Ca2InS2I3 in C2/m was studied in r2SCAN+rVV10, where its total magnetic moment equals 0.00 μB per formula unit. Within r2SCAN, Tl2MoO6 (thallium molybdenum oxide) in P63/mcm is found to have a total spin moment per formula unit of 0.00 μB. Within r2SCAN, NiPtBe2 in Fm-3m is found to have a net magnetic moment of 0.00 μB/formula unit. K2Fe3O6 (potassium iron oxide) in P-1 was studied in r2SCAN+U, where its total magnetic moment equals 4.00 μB/formula unit. copper(I) ferrite (CuFeO2) in P42/mmc was studied in r2SCAN+U, where its magnetic moment equals 0.00 μB per formula unit. LiCuRu2O6 in Immm was studied in r2SCAN (remark: the magnetic order is undecided), where its magnetic moment equals 4.0 μB per formula unit. GdRh2Si2 (gadolinium rhodium silicide) in I4/mmm was studied in r2SCAN+rVV10, where its total spin moment equals 0.00 μB/formula unit. Within HSEsol, TiCrSi3C5 in P3m1 (remark: another spin order may be lower) is found to have a net magnetic moment per formula unit of 2.0 μB. the Ba-Pt compound BaPt in Pm-3m was studied in PBE, where its magnetic moment equals 0.00 μB per formula unit. berlinite AlPO4 in P3121 was studied in HSE06, where its total spin moment equals 0.00 μB per formula unit. the K-Bi compound KBi in Pmma was studied in r2SCAN+rVV10, where its total magnetic moment equals 0.00 μB per formula unit. Li3Rh4AgCd4Sn4 in P-43m was studied in r2SCAN+rVV10, where its net moment per formula unit equals 0.00 μB. FeGeAsO6 in P-31c was studied in HSE06, where its magnetic moment equals 0.00 μB per formula unit. Within r2SCAN+rVV10, K3V5O14 in P31m is found to have a magnetic moment per formula unit of 0.00 μB. Within r2SCAN+rVV10, KMgAs (potassium magnesium arsenide) in P4/nmm is found to have a total magnetic moment of 0.00 μB/formula unit. Within HSE06, CuAlCr2Se6 (copper aluminum chromium selenide) in R3 (remark: another spin order may be lower) is found to have a net magnetic moment of 4.66 μB per formula unit. Within PBEsol, the Sc-Co-In-Ga compound Sc4Co6InGa in P-3m1 (remark: doubtful; another spin order may be lower) is found to have a total magnetic moment per formula unit of 1.64 μB. Fe2Al in I41/amd was studied in HISS, where its magnetic moment equals 5.48 μB per formula unit. Within r2SCAN, CeGdCu2O2Te2 in P4mm is found to have a total magnetic moment of 0.00 μB per formula unit. Rb4Pb3P4S15 in P1 was studied in r2SCAN, where its magnetic moment per formula unit equals 0.00 μB. Within r2SCAN+rVV10, matlockite-type bismuth(III) oxybromide is found to have a total spin moment of 0.00 μB per formula unit. Rb3PuF6 (rubidium plutonium fluoride) in C2 was studied in r2SCAN, where its net moment per formula unit equals 5.0 μB. CaVF5 (calcium vanadium fluoride) in P21/c was studied in r2SCAN+U, where its net moment equals 0.00 μB/formula unit. ZnHfN (zinc hafnium nitride) in Pc was studied in r2SCAN, where its net magnetic moment equals 0.00 μB per formula unit.